Simulation summary

Mg2InRuO6 (R3) by r²SCAN => cell volume per atom 10.9 Å3/atom
Ta4Nb2Mo (Cmmm) by PET-OMat-S (machine-learned potential) => cell volume per atom 18.4 Å3/atom
ZnInAl2AsSe4 (P1) by r²SCAN+rVV10 => cell volume per atom 24.8 Å3/atom
HfPd (Cmcm) by GGA-PBEsol => cell volume per atom 18.1 Å3/atom
TlSe-type In0.5Ga0.5Te, at 2 GPa by HSE => cell volume per atom 28.4 Å3/atom
KCdSnBr5 (C2/c) by r²SCAN+rVV10 => cell volume per atom 35.6 Å3/atom
copper ferrite (P4122) by r²SCAN => cell volume per atom 10.4 Å3/atom
Li7NbO6 (R3) by r²SCAN => cell volume per atom 9.1 Å3/atom
InAlAsSb (Pmm2), +1.2% strain applied along the [010] axis by GGA-PBEsol => cell volume per atom 28.5 Å3/atom
Sc2TiZn6 (P6/mmm) by r²SCAN => cell volume per atom 16.3 Å3/atom
Na4Pd3O8 (R-3m) by r²SCAN => cell volume per atom 12.3 Å3/atom
2H-LiNbSe2 by r²SCAN+rVV10 => cell volume per atom 18.0 Å3/atom